Calculated properties

the GeSe (001) (Pnma)/Si (110) (Fd3̄m) heterojunction, fit 2 was studied in r²SCAN+rVV10 with HSE06 band edges, where its VBO (GeSe relative to Si) equals -0.0243 eV and its CBO (GeSe relative to Si) equals 0.192 eV. Within r²SCAN+rVV10, single-layer SnO on a HfN (100) electrode is found to have a work of adhesion W_adh for rigid separation of 1.09 J m-2, an interfacial spacing of 2.97 Å, a contact work function of 2.25 eV and a VL shift on addition of the two-dimensional layer of 1.30 eV. Within DFT-HSE06, Ta₃O₆N [Cm, monoclinic] is found to have a theoretical lowest direct bandgap of 3.75 eV and a theoretical band gap in the presence of spin-orbit coupling of 3.35 eV. Ir₃Pt₄Cu [P4/mmm, tetragonal] was studied in DFT-PBEsol (remark: without LO-TO splitting), where its highest optical phonon frequency at Γ equals 225 cm^-1. Within DFT-r2SCAN, AgMg₅Se₆ [C2/m, monoclinic] is found to have an optical reflectivity R at 450 nm of 17 %, an optical reflectivity R at 550 nm of 13 %, an optical reflectivity R at 633 nm of 11 % and an optical reflectivity R at 650 nm of 11 %. Within r²SCAN+rVV10 shifted to the HSE06 gap, K4NpPu3S8 [R-3m] is found to have a theoretical absorption edge offset above E_g of 0.00 eV, a direct-transition absorption onset at α = 10 × 10⁴ cm⁻¹ of 1.90 eV, a coefficient of direct absorption for 589 nm light of 14 per μm and an ideal solar cell efficiency for a 0.5 μm thick absorber with direct absorption only of 29.0 %. Y₈As₃PTe₄ [R3̄m, rhombohedral] was studied in r²SCAN+rVV10, where its rigidity modulus equals 48.3 GPa, its elastic modulus (E) equals 120 GPa, its Poisson's ratio equals 0.24, its crystal density equals 5.81 g/cc, its bulk modulus of elasticity equals 75.6 GPa and its A_U equals 0.91. Free holes in BiSbTe [Pnma, orthorhombic] was studied in HSE06 with spin–orbit coupling, where its 300 K Seebeck coefficient when doped to 1e+18 carriers per cubic centimeter equals -16 μV/K, its 300 K Seebeck coefficient when doped to 1e+19 carriers per cubic centimeter equals 0 μV/K, its 300 K Seebeck coefficient when doped to 1e+20 carriers per cubic centimeter equals 75 μV/K and its 300 K Seebeck coefficient when doped to 1e+21 carriers per cubic centimeter equals 21 μV/K. Within r²SCAN+U, CaInMoF₆ [P3̄1c, trigonal] is found to have an E_hull of 93 meV/atom and a crystal density of 3.64 g/cc. Within DFT-HSE06, Hf(Y)-V(Y) in cubic Y₂O₃ is found to have an association energy (positive if bound) for Hf(Y) (q = +1) + V(Y) (q = -3) ⇌ (Hf(Y)–V(Y)) (q = -2) of 1.05 eV. BaAgGaF6 [P312] was studied in DFT-r2SCAN, where its in-plane electron effective mass m*_ab equals 0.56 m₀ and its electron mass parallel to the c-axis equals 0.65 m₀. Within DFT-HSE06, Re on Hf's site in amorphous HfO2 (remark: this method failed its lab check; a learned potential made the glass) is found to have a std. dev. of the +3/+2 charge transition level (above VBM, over sites) of 0.09 eV, a std. dev. of the +2/+1 charge transition level (above VBM, over sites) of 0.27 eV, a std. dev. of the +1/0 charge transition level (above VBM, over sites) of 0.22 eV and a std. dev. of the 0/-1 charge transition level (above VBM, over sites) of 0.43 eV.